hybrid DFT (HSE06) predicts that cubic intermetallic Mn₃Sn (space group #225) (remark: not the ground state) has a net magnetic moment of 11.98 μB per formula unit.

r2SCAN+rVV10 gives monoclinic CuGa₃As₂Te₂ (space group #5) a magnetic moment per formula unit of 0.00 μB.

hybrid DFT (HSE06) predicts that tetragonal intermetallic FeCu (space group #123) has a total magnetic moment per formula unit of 3.03 μB.

r2SCAN+U gives orthorhombic CuInO₃ (copper indium oxide) (space group #62) a total spin moment of 0.00 μB/formula unit.

DFT (r2SCAN) predicts that monoclinic CsCu₂Sc₃Se₆ (cesium copper scandium selenide) (space group #12) has a total magnetic moment of 0.00 μB per formula unit.

r2SCAN+rVV10 gives monoclinic Fe₃TaSe₅ (iron tantalum selenide) (space group #7) a magnetic moment per formula unit of 0.00 μB.

HISS predicts that PuRh3B2 (space group P6/mmm) (remark: other calculations of this phase find no net moment) has a net magnetic moment of 5.86 μB per formula unit.

PBE0 predicts that cubic Ca₆TiO₈ (calcium titanium oxide) (space group #225) has a net magnetic moment of 0.00 μB per formula unit.

r2SCAN+rVV10 predicts that orthorhombic La₂BiTe₃ (lanthanum bismuth telluride) (space group #49) has a magnetic moment of 0.00 μB/formula unit.

DFT (r2SCAN) predicts that triclinic LaSm₃Bi₈O₁₈ (lanthanum samarium bismuth oxide) (space group #1) (remark: 4f moments left out) has a total magnetization per formula unit of 0.00 μ_B.

r2SCANh predicts that orthorhombic Ga₄Al₂P₄S₃ (space group #44) has a magnetic moment of 0.00 μB per formula unit.

r2SCAN+rVV10 gives tetragonal Ba₇SrTi₈O₂₄ (barium strontium titanium oxide) (space group #107) a total spin moment of 0.00 μB/formula unit.

DFT-PBEsol gives tetragonal ZrO(SO₄) (space group #119) a total magnetization per formula unit of 0.00 μ_B.

DFT (r2SCAN) gives tetragonal intermetallic Ti₇RuRh₅Hg₂ (space group #107) (remark: the magnetic order is undecided) a magnetic moment of 0.80 μB per formula unit.

DFT-PBEsol predicts that tetragonal KRh₂P₂ (potassium rhodium phosphide) (space group #139) has a magnetic moment per formula unit of 0.00 μB.

DFT-PBEsol predicts that tetragonal intermetallic WRuCo₂ (space group #119) (remark: another spin order may be lower) has a magnetic moment of 1.42 μB per formula unit.